DFT results

With r²SCAN, we obtain for Ga5N2P2Sb in R3m a conventional cell volume (hexagonal axes, 30 atoms) of 540.9 Å³ and a volume per atom of 18.03 Å³.

Calculations on Nb4Se3S3 in #6 with HSE yield a conventional cell volume of 190.3 Å³ and a number of formula units Z of 1.